Calculated properties

Compound, Symmetry, System, Theory, Remark, Result
InSeS, "P2₁/c, #14", p-type conduction, r²SCAN+SOC, -, (S²σ/τ)_max at room temperature 9.0 ×10¹⁰ W/(m K² s); (S²σ/τ)_max at T = 600 K 23 ×10¹⁰ W/(m K² s); (S²σ/τ)_max at T = 900 K 34 ×10¹⁰ W/(m K² s)
Se2O5, P21/c, electrons, r²SCAN+SOC, -, (S²σ/τ)_max at room temperature 23 ×10¹⁰ W/(m K² s); (S²σ/τ)_max at T = 600 K 48 ×10¹⁰ W/(m K² s); (S²σ/τ)_max at T = 900 K 66 ×10¹⁰ W/(m K² s)
ordered Ba₀.₅Ca₁.₅Si₅O₃N₆, "P1, #1", p-type conduction, r²SCAN+SOC, -, (S²σ/τ)_max at room temperature 5.9 ×10¹⁰ W/(m K² s); (S²σ/τ)_max at T = 600 K 9.9 ×10¹⁰ W/(m K² s); (S²σ/τ)_max at T = 900 K 12 ×10¹⁰ W/(m K² s)
ordered Mg₀.₇₅Zn₀.₂₅O, "Cm, #8", electron transport, r²SCAN+SOC, -, (S²σ/τ)_max at room temperature 2.4 ×10¹⁰ W/(m K² s); (S²σ/τ)_max at T = 600 K 6.6 ×10¹⁰ W/(m K² s); (S²σ/τ)_max at T = 900 K 12 ×10¹⁰ W/(m K² s)
AlBiO₃, "Pmc2₁, #26", p-type conduction, r²SCAN+SOC, -, (S²σ/τ)_max at room temperature 9.0 ×10¹⁰ W/(m K² s); (S²σ/τ)_max at T = 600 K 26 ×10¹⁰ W/(m K² s); (S²σ/τ)_max at T = 900 K 43 ×10¹⁰ W/(m K² s)
rhombohedral diantimony tritelluride, -, electron transport, HSE06+SOC, -, maximum S²σ/τ at 600 K for abs(S) ≥ 100 μV/K 12 ×10¹⁰ W/(m K² s)
B-diniobium pentoxide, "C2/c, #15", electron transport, r²SCAN+SOC, -, (S²σ/τ)_max at room temperature 14 ×10¹⁰ W/(m K² s); (S²σ/τ)_max at T = 600 K 37 ×10¹⁰ W/(m K² s); (S²σ/τ)_max at T = 900 K 51 ×10¹⁰ W/(m K² s)
Rh₂LiSi₂, "P4/mbm, #127", p-type conduction, HSE06+SOC, -, (S²σ/τ)_max at room temperature 0.20 ×10¹⁰ W/(m K² s); (S²σ/τ)_max at T = 600 K 0.77 ×10¹⁰ W/(m K² s); (S²σ/τ)_max at T = 900 K 1.1 ×10¹⁰ W/(m K² s)
ordered Sn₀.₂₅Ge₀.₅Si₀.₂₅, "I-42d, #122", p-type conduction, HSE06+SOC, -, maximum S²σ/τ at room temperature for abs(S) ≥ 100 μV/K 6.5 ×10¹⁰ W/(m K² s); maximum S²σ/τ at 600 K for abs(S) ≥ 100 μV/K 26 ×10¹⁰ W/(m K² s); maximum S²σ/τ at 900 K for abs(S) ≥ 100 μV/K 55 ×10¹⁰ W/(m K² s)
PdMg₂O₄, "Cmmm, #65", p-type conduction, r²SCAN+SOC, -, (S²σ/τ)_max at room temperature 5.8 ×10¹⁰ W/(m K² s); (S²σ/τ)_max at T = 600 K 17 ×10¹⁰ W/(m K² s); (S²σ/τ)_max at T = 900 K 29 ×10¹⁰ W/(m K² s)
Sr₇SnB₆O₁₈, "R-3, #148", p-type conduction, r²SCAN+SOC, "The holes are so heavy that they may hop rather than move in bands, which the calculation assumes", (S²σ/τ)_max at room temperature 4.6 ×10¹⁰ W/(m K² s); (S²σ/τ)_max at T = 600 K 5.7 ×10¹⁰ W/(m K² s); (S²σ/τ)_max at T = 900 K 5.7 ×10¹⁰ W/(m K² s)
CdInAsS, R3m, electrons, HSE06+SOC, -, (S²σ/τ)_max at room temperature 1.1 ×10¹⁰ W/(m K² s); (S²σ/τ)_max at T = 600 K 3.0 ×10¹⁰ W/(m K² s); (S²σ/τ)_max at T = 900 K 5.5 ×10¹⁰ W/(m K² s)
BaSb₂B₂O₇, "R32, #155", electron transport, HSE06+SOC, -, (S²σ/τ)_max at room temperature 16 ×10¹⁰ W/(m K² s); (S²σ/τ)_max at T = 600 K 31 ×10¹⁰ W/(m K² s); (S²σ/τ)_max at T = 900 K 45 ×10¹⁰ W/(m K² s)
beta-quartz-type beryllium difluoride, -, p-type conduction, HSE06+SOC, "The holes are so heavy that they may hop rather than move in bands, which the calculation assumes", (S²σ/τ)_max at room temperature 20 ×10¹⁰ W/(m K² s); (S²σ/τ)_max at T = 600 K 21 ×10¹⁰ W/(m K² s); (S²σ/τ)_max at T = 900 K 20 ×10¹⁰ W/(m K² s)
AuNdGe, "P6₃mc, #186", electron transport, r²SCAN+SOC, "The undoped crystal's own electrons and holes change the coefficient by 10 μV/K or more up to 10²¹ per cm³ at 300 K, up to 10²¹ at 600 K and up to 10²¹ at 900 K, and the second set's often at heavier doping and lower temperature too. Those values hang on the overlap, and on giving electrons and holes the same relaxation time. r2SCAN can close a real gap", (S²σ/τ)_max at room temperature 1.5 ×10¹⁰ W/(m K² s); (S²σ/τ)_max at T = 600 K 5.1 ×10¹⁰ W/(m K² s); (S²σ/τ)_max at T = 900 K 7.4 ×10¹⁰ W/(m K² s)
SnCdAg₂Te₂Se₂, "Fmm2, #42", electron transport, HSE06+SOC, -, maximum S²σ/τ at room temperature for abs(S) ≥ 100 μV/K 1.0 ×10¹⁰ W/(m K² s); maximum S²σ/τ at 600 K for abs(S) ≥ 100 μV/K 3.2 ×10¹⁰ W/(m K² s); maximum S²σ/τ at 900 K for abs(S) ≥ 100 μV/K 13 ×10¹⁰ W/(m K² s)
Al2SnS4, Cccm, holes, r²SCAN+SOC, -, maximum S²σ/τ at room temperature for abs(S) ≥ 100 μV/K 7.3 ×10¹⁰ W/(m K² s)
scheelite-type lanthanum orthoarsenate, -, p-type conduction, HSE06+SOC, "The holes are so heavy that they may hop rather than move in bands, which the calculation assumes", (S²σ/τ)_max at room temperature 21 ×10¹⁰ W/(m K² s); (S²σ/τ)_max at T = 600 K 30 ×10¹⁰ W/(m K² s); (S²σ/τ)_max at T = 900 K 32 ×10¹⁰ W/(m K² s)
T2-MgAl2C2, P-3m1, electrons, HSE06+SOC, -, (S²σ/τ)_max at room temperature 16 ×10¹⁰ W/(m K² s); (S²σ/τ)_max at T = 600 K 44 ×10¹⁰ W/(m K² s); (S²σ/τ)_max at T = 900 K 78 ×10¹⁰ W/(m K² s)
diarsenic triselenide, "P-3m1, #164", p-type conduction, HSE06+SOC, -, (S²σ/τ)_max at room temperature 27 ×10¹⁰ W/(m K² s); (S²σ/τ)_max at T = 600 K 65 ×10¹⁰ W/(m K² s); (S²σ/τ)_max at T = 900 K 99 ×10¹⁰ W/(m K² s)
InSiP₃, "Pnma, #62", electron transport, HSE06+SOC, -, maximum S²σ/τ at room temperature for abs(S) ≥ 100 μV/K 12 ×10¹⁰ W/(m K² s)
half-Heusler GaPtTa, -, p-type conduction, r²SCAN+SOC, "The undoped crystal's own electrons and holes change the coefficient by 10 μV/K or more up to 10¹⁸ per cm³ at 900 K, and the second set's often at heavier doping and lower temperature too. Those values hang on the gap, and on giving electrons and holes the same relaxation time. HSE06 gives these bands a gap of 1.49 eV", (S²σ/τ)_max at room temperature 20 ×10¹⁰ W/(m K² s); (S²σ/τ)_max at T = 600 K 66 ×10¹⁰ W/(m K² s); (S²σ/τ)_max at T = 900 K 110 ×10¹⁰ W/(m K² s)
Sr2LaBiO6, P21/c, holes, r²SCAN+SOC, -, (S²σ/τ)_max at room temperature 12 ×10¹⁰ W/(m K² s); (S²σ/τ)_max at T = 600 K 23 ×10¹⁰ W/(m K² s); (S²σ/τ)_max at T = 900 K 28 ×10¹⁰ W/(m K² s)
ScCu₂YO₂Se₂, "P4mm, #99", electron transport, HSE06+SOC, -, (S²σ/τ)_max at room temperature 6.9 ×10¹⁰ W/(m K² s); (S²σ/τ)_max at T = 600 K 19 ×10¹⁰ W/(m K² s); (S²σ/τ)_max at T = 900 K 32 ×10¹⁰ W/(m K² s)
ordered AgIn₀.₅Ga₀.₅Te₂, "I-4, #82", electron transport, HSE06+SOC, -, (S²σ/τ)_max at room temperature 1.1 ×10¹⁰ W/(m K² s); (S²σ/τ)_max at T = 600 K 3.6 ×10¹⁰ W/(m K² s); (S²σ/τ)_max at T = 900 K 12 ×10¹⁰ W/(m K² s)
CdAg₂SiTe₂Se₂, "Fmm2, #42", electron transport, HSE06+SOC, -, maximum S²σ/τ at room temperature for abs(S) ≥ 100 μV/K 1.4 ×10¹⁰ W/(m K² s); maximum S²σ/τ at 600 K for abs(S) ≥ 100 μV/K 4.1 ×10¹⁰ W/(m K² s); maximum S²σ/τ at 900 K for abs(S) ≥ 100 μV/K 15 ×10¹⁰ W/(m K² s)
CuCaN, "P4₂/mmc, #131", electron transport, r²SCAN+SOC, "The undoped crystal's own electrons and holes change the coefficient by 10 μV/K or more up to 10¹⁹ per cm³ at 600 K and up to 10²⁰ at 900 K, and the second set's often at heavier doping and lower temperature too. Those values hang on the gap, and on giving electrons and holes the same relaxation time. r2SCAN usually makes a gap too narrow. HSE06 gives these bands a gap of 1.36 eV", (S²σ/τ)_max at room temperature 17 ×10¹⁰ W/(m K² s); (S²σ/τ)_max at T = 600 K 35 ×10¹⁰ W/(m K² s); (S²σ/τ)_max at T = 900 K 52 ×10¹⁰ W/(m K² s)
Pt₄SrP₆, "C2/c, #15", p-type conduction, r²SCAN+SOC, "The undoped crystal's own electrons and holes change the coefficient by 10 μV/K or more up to 10¹⁸ per cm³ at 600 K and up to 10¹⁹ at 900 K, and the second set's often at heavier doping and lower temperature too. Those values, of which some even have their sign reversed, hang on the gap, and on giving electrons and holes the same relaxation time. r2SCAN usually makes a gap too narrow. HSE06 gives these bands a gap of 0.84 eV", (S²σ/τ)_max at room temperature 17 ×10¹⁰ W/(m K² s); (S²σ/τ)_max at T = 600 K 35 ×10¹⁰ W/(m K² s); (S²σ/τ)_max at T = 900 K 50 ×10¹⁰ W/(m K² s)
platinum disulphide, "R-3m, #166", electron transport, r²SCAN+SOC, -, maximum S²σ/τ at room temperature for abs(S) ≥ 100 μV/K 23 ×10¹⁰ W/(m K² s)
holmium scandium oxide, "Pnma, #62", electron transport, r²SCAN+SOC, -, (S²σ/τ)_max at room temperature 22 ×10¹⁰ W/(m K² s); (S²σ/τ)_max at T = 600 K 39 ×10¹⁰ W/(m K² s); (S²σ/τ)_max at T = 900 K 43 ×10¹⁰ W/(m K² s)
Na2O, Fm-3m, holes, r²SCAN+SOC, "The holes are so heavy that they may hop rather than move in bands, which the calculation assumes", (S²σ/τ)_max at room temperature 39 ×10¹⁰ W/(m K² s); (S²σ/τ)_max at T = 600 K 47 ×10¹⁰ W/(m K² s); (S²σ/τ)_max at T = 900 K 48 ×10¹⁰ W/(m K² s)
epsilon-dithulium trisulfide, -, p-type conduction, r²SCAN+SOC, -, maximum S²σ/τ at room temperature for abs(S) ≥ 100 μV/K 7.1 ×10¹⁰ W/(m K² s)